compound	symmetry	method	result
YbAl2Ge2	No. 164	r²SCAN	unit cell volume (5 atoms) 104.0 Å³
alpha-mercurous molybdate	-	r2SCAN+rVV10	unit cell volume (Z = 4) 446.6 Å³
NbRu5PtAl5	No. 119	SevenNet-l3i5 (machine-learned potential)	volume of the unit cell 340.3 Å³; number of formula units Z 2
HfSi5N8	F-43m	GFN1-xTB (tight binding)	unit cell volume 541.5 Å³; number of formula units Z 4
BaMg2	No. 141	GGA-PBE	unit cell volume (Z = 4) 465.7 Å³; volume per atom 38.81 Å³
Sc2HPO	No. 156	r2SCAN+D4	unit cell volume 66.45 Å³; number of atoms in the cell 5
Al4PAs3	No. 25	LDA	unit cell volume 173.7 Å³; number of formula units Z 1
LaRhIr2B	No. 123	r²SCAN	unit-cell volume 78.40 Å³; number of formula units Z 1
Rb2KGdI6	No. 5	r2SCAN+rVV10	unit cell volume 971.6 Å³; number of formula units Z 2; volume per atom 48.58 Å³
KAgTe	P63/mmc	SevenNet-0 (machine-learned potential)	cell volume (6 atoms) 201.5 Å³
Ni6Zn2N	No. 225	GGA-PBEsol	cell volume (36 atoms) 374.6 Å³; volume per atom 10.41 Å³
ScInGa2Al2N6	No. 8	PET-OMat-S (machine-learned potential)	conventional cell volume 300.3 Å³; number of atoms in the cell 24
AgAl4	No. 139	HSE06	volume of the conventional unit cell (Z = 2) 165.5 Å³
ReRu	No. 221	GGA-PBEsol	unit cell volume 28.48 Å³; number of formula units Z 1
Pb4Zr3O10	No. 139	HSE06	unit cell volume (34 atoms) 504.0 Å³
Sc3GaN4	Fmmm	PET-OMat-S (machine-learned potential)	unit cell volume (64 atoms) 716.5 Å³; volume per atom 11.20 Å³
ordered K0.25Na0.75BaMgGaSe4	No. 5	r²SCAN	cell volume 1784 Å³; number of atoms in the cell 64
ordered Cd2PbSe1.5S0.5Te	No. 5	GGA-PBEsol	unit cell volume 785.1 Å³; number of atoms in the cell 24
AlPt5P	No. 123	TM	cell volume (Z = 1) 103.2 Å³
CaAg2VO4	No. 2	r2SCAN+U	conventional cell volume (Z = 2) 242.7 Å³
ordered Mg0.5Cd1.5Cu3Si	No. 156	MACE-MPA-0 (machine-learned potential)	volume of the conventional unit cell 178.3 Å³; number of atoms in the cell 12
MoCrC2	No. 194	GGA-PBEsol	unit-cell volume (8 atoms) 73.44 Å³
ordered K0.5Na0.5NbO3	No. 160	r²SCAN	cell volume (hexagonal axes) 381.9 Å³; number of atoms in the cell 30
PtPd2Ge4	No. 166	GGA-PBEsol	unit cell volume (hexagonal axes) 362.4 Å³; number of formula units Z 3
Nb2CrB2	No. 127	r²SCAN	unit-cell volume (Z = 2) 114.1 Å³
rock-salt zirconium mononitride	-	LDA	unit cell volume (8 atoms) 93.00 Å³
NbS (niobium monosulfide)	No. 63	r²SCAN	unit cell volume 124.8 Å³; number of atoms in the cell 8; volume per atom 15.60 Å³
KBiF6 (potassium hexafluorobismuthate)	No. 132	GGA-PBEsol	unit cell volume 285.6 Å³; number of atoms in the cell 16
ordered AlP0.5Sb0.5	No. 123	GGA-PBEsol	volume of the unit cell (4 atoms) 79.15 Å³
PbZn4Se5	I4/mmm	GGA-PBEsol	unit cell volume 412.6 Å³; number of formula units Z 2
Zr3C2	Immm	HSE06	cell volume V 155.2 Å³; number of atoms in the cell 10
ScZrPd2	Fm-3m	r²SCAN	unit cell volume (Z = 4) 292.5 Å³